DFT results

compound & space group & case & method & result \\
\hline
film of fcc Co(110) on MnIr(110) & - & - & r2SCAN+rVV10 & work of separation 4.11 J/m²; shortest distance across 2.26 Å; contact potential -0.391 eV \\
MnPdO$_{4}$ & C2/m & at 600 K & r2SCAN+U+rVV10 & lattice thermal conductivity 49 W/(m K); isotopically pure lattice thermal conductivity 51 W/(m K); lattice thermal conductivity in 100 nm grains 31 W/(m K); lattice thermal diffusivity 14 mm²/s; isochoric heat capacity 3.45 MJ/(m³ K); heat capacity weighted anharmonic linewidth percent of frequency 0.69 \\
Zn2(O2)F4 & C2/m & - & r2SCAN+rVV10 shifted to the HSE06 gap & refractive index at 589 nm (at 34° from a) 1.46; refractive index at 589 nm (at 29° from b) 1.48; refractive index at 589 nm (at 26° from c) 1.53 \\
NbGaO$_{2}$ & R-3m & - & MACE-MPA-0 (machine-learned potential) & volume 13.8 Å³ per atom \\
NaCr$_{2}$CmO$_{8}$ & I-4m2 & - & r2SCAN meta-GGA & electrons per atom (filled shells, O 2p) 4.7; band centre from the valence band top (filled shells, O 2p) -2.52 eV \\
Fm-3m Pd(100) on Pmc21 AlGaN2(010) [wurtzite (10-10)] & - & - & r2SCAN+rVV10 & shortest distance across 2.06 Å; interface dipole 0.191 eV \\
CsAgMnTe$_{2}$ & Cmme & - & r2SCAN+rVV10 & energy above hull 62 meV/atom; cohesive energy 3.21 eV/atom; density 5.44 g/cm³; formation energy with spin-orbit coupling -0.724 eV/atom \\
rock-salt KH & - & valence-band holes & HSE06 + SOC & highest power factor over relaxation time (300 K) 59 ×10¹⁰ W/(m K² s); highest power factor over relaxation time (600 K) 91 ×10¹⁰ W/(m K² s); highest power factor over relaxation time (900 K) 98 ×10¹⁰ W/(m K² s) \\